We ran DFT (r2SCAN) on Nb2W2S3Se5 (space group Pm) and found that its density of states within about 0.4 eV of the Fermi level is 0.384 states/eV per atom.
We ran vdW-DF3-opt1 on PdCu3N (space group Pm-3m) and found that its density of states within about 0.4 eV of the Fermi level is 0.126 states/eV per atom.
We ran DFT (PBEsol) on Al_{Zn} (q = 0) (site 2 of 4) in Mg3Zn8Al (space group Cm) (36-atom cell) and found that its density of states within about 0.4 eV of the Fermi level is 0.294 states/eV per atom.
We ran DFT (r2SCAN) on MnFe2Sn (space group P4/mmm) and found that its density of states within about 0.4 eV of the Fermi level is 0.834 states/eV per atom, its spin polarisation near the Fermi level is -25.60 % and its largest spin moment on one atom is 3.479 μB.
We ran DFT (LDA) on O_{i} (q = 0) in CaY2In9 (space group P4/mmm) (24-atom cell) and found that its density of states within about 0.4 eV of the Fermi level is 0.432 states/eV per atom.
When a neutral Mo vacancy in W2Mo (space group Cmmm) (24-atom cell) is calculated with hybrid DFT (HSE06), the density of states within about 0.4 eV of the Fermi level is 0.397 states/eV per atom.
When Mo4InGeC2 (space group P-6m2) is calculated with MS2, the density of states within about 0.4 eV of the Fermi level is 0.575 states/eV per atom.
When Hf5Te4 (space group I4/m) is calculated with HISS, the density of states within about 0.4 eV of the Fermi level is 0.429 states/eV per atom.
We ran DFT (r2SCAN) on Co_{Ge} in Cr3Ge (space group Pm-3n) (1 in 8) and found that its density of states within about 0.4 eV of the Fermi level is 0.785 states/eV per atom.
We ran DFT (r2SCAN) on rock-salt InAs and found that its density of states within about 0.4 eV of the Fermi level is 0.460 states/eV per atom.
When W4Mo (space group P-1) is calculated with BEEF-vdW, the density of states within about 0.4 eV of the Fermi level is 0.520 states/eV per atom.
We ran r²SCAN+D3(BJ) on Y2InSc3O6 (space group C2/m) and found that its density of states within about 0.4 eV of the Fermi level is 0.315 states/eV per atom and its energy of mixing from YScO2 and InScO2 in the R-3m structure is 23.65 meV/atom.
We ran BLYP on Ge_{Ru} in RuB2 (space group Pmmn) (1 in 8) and found that its density of states within about 0.4 eV of the Fermi level is 0.293 states/eV per atom.
We ran hybrid DFT (HSE06) on MoSTe (space group F-43m) and found that its density of states within about 0.4 eV of the Fermi level is 0.508 states/eV per atom.
When Hf6Nb2CrIn3 (space group Cmmm) is calculated with PBEsol+SOC, the density of states within about 0.4 eV of the Fermi level is 0.885 states/eV per atom.
When NbMoSe4 (space group P-3m1) is calculated with GFN1-xTB (tight binding) (remark: doubtful: it relaxed to a cell whose proportions differ from the given one's by over 8%), the density of states within about 0.4 eV of the Fermi level is 0.557 states/eV per atom.